Li2HfCl6 [P-31c] by r2SCAN+rVV10 -> zz component of the Hf electric-field-gradient tensor in its principal axis system 2.80 ×10²¹ V/m², EFG asymmetry parameter η at the Hf site 0.00, Hf quadrupolar coupling constant C_Q (absolute value) 228 MHz, position of the highest-frequency peak in the hafnium NQR spectrum 48.8 MHz, zz component of the Cl electric-field-gradient tensor in its principal axis system 4.82 ×10²¹ V/m², EFG asymmetry parameter η at the Cl site 0.11
monoclinic VNb3Mn2O12 [Pc] by r2SCAN+U -> zz component of the V electric-field-gradient tensor in its principal axis system 3.08 ×10²¹ V/m², EFG asymmetry parameter η at the V site 0.54, V quadrupolar coupling constant C_Q (absolute value) 3.87 MHz, position of the highest-frequency peak in the vanadium NQR spectrum 0.805 MHz